Calculations on Ba2Pt4Sn3Bi intermetallic (P-4m2) with r2SCAN yield a resistivity times mean free path along worst axis of 65.7 ×10⁻¹⁶ Ω m².
Calculations on an O-on-N substitution (O_N) in Cs2Pd(N3)4 (cesium tetraazidopalladate(II)) (P2_1/c) (Wyckoff 4e, x = 0.23, y = 0.52, z = 0.08, equilibrated with the competing phases the compound would decompose into) with r2SCAN with HSE06 band edges yield a formation energy with Fermi level in mid gap of 1.22 eV.
Calculations on potassium lithium uranium telluride (K3LiU2Te6) (C2/m) with r2SCAN+rVV10 yield a site moments (U) of 2.23 μB.
Calculations on Ba8NiAg2 intermetallic (C2/m) with r2SCAN+rVV10 yield a volume of 49.4 Å³ per atom.
Calculations on Sc6Zn23Ge (Fm-3m) with r2SCAN yield a unscreened plasma energy of free electrons of 3.35 eV, a lowest plasmon of 13.21 eV, a plasmonic quality −ε1/ε2 at 633 nm of 0.20, a sunlight absorbed by an opaque piece of 38 %, a daylight through a 10 nm film of 24 % and a mean interband ε2 from 800 to 2500 nm of 53.
With r2SCAN+U+rVV10, we obtain for CuNiF2 (R-3m) an elastic constant (C11) of 99.6 GPa, an elastic constant (C12) of 37.1 GPa, an elastic constant (C13) of 12.9 GPa, an elastic constant (C33) of 30.3 GPa, an elastic constant (C44) of 2.0 GPa and an elastic constant (C14) of -0.4 GPa.
Calculations on InTe2Se (P2_1/m) with r2SCAN+rVV10 (remark: metallic, and in good metals electrons carry most of the heat) yield a bulk over shear modulus of 3.01, a longitudinal sound speed of 2.88 km/s, a transverse sound speed of 1.38 km/s, a mean sound speed of 1.56 km/s, a Debye temperature of 149 K and a minimum lattice thermal conductivity of 0.33 W/(m K).
Calculations on perovskite strontium stannate (Pnma) (wavelength: 248, thickness: 2000, diameter: 50, bias: 3, gap: HSE06, bands: semilocal) with AMSET (on r2SCAN's bands) yield a mobility of electrons in the photodiode of 75.7 cm²/(V s) and a mobility of holes in the photodiode of 6.4 cm²/(V s).
With PBEsol, we obtain for Ga2AlPN2 (P3m1) a volume of 13.9 Å³ per atom.
Calculations on hole carriers in tetragonal lead(II) oxide with r2SCAN + SOC yield a Seebeck coefficient at 600 K (doping 1e+18 per cm³) of 693 μV/K, a Seebeck coefficient at 600 K (doping 1e+19 per cm³) of 495 μV/K, a Seebeck coefficient at 600 K (doping 1e+20 per cm³) of 296 μV/K and a Seebeck coefficient at 600 K (doping 1e+21 per cm³) of 104 μV/K.
With r2SCAN with HSE06 band edges, we obtain for Co on Sb's site in Ag2BiSbSe4 (Imma) (in the growth that favours it most) (remark: further charges may be stable) a formation energy with Fermi level in mid gap of 0.43 eV.
With r2SCAN, we obtain for Li3Pd4Sb (I4/mmm) a unscreened plasma energy of free electrons of 5.32 eV, a least unscreened plasma energy over polarisations of 4.95 eV, a plasmonic quality −ε1/ε2 at 633 nm of 0.38, a sunlight absorbed by an opaque piece of 36 %, a daylight through a 10 nm film of 32 % and a width of hyperbolic range of 0.00 eV.
With HSE06, we obtain for KClF4 (potassium tetrafluorochlorate) (I4/mcm) a calculated band gap of 5.51 eV.
With r2SCAN+rVV10, we obtain for AgGa2AsSe2 (I-4m2) a volume of 23.9 Å³ per atom.
Calculations on the (1-10) surface of Ca3As2S6 (P-1) (against: CdTe) with r2SCAN+rVV10 yield a surface semilocal ionisation energy of 4.58 eV and a surface semilocal electron affinity of 2.30 eV.
Calculations on thallium lead uranium bromide (Tl2PbUBr8) (P-1) with r2SCAN+U yield a formation energy of -1.26 eV per atom.